## Al0.25Ga0.75N/In0.1875Al0.8125N on ZnO(0001)
HSE06 + spin-orbit coupling results
theoretical Eg(Al0.25Ga0.75N): 3.45 eV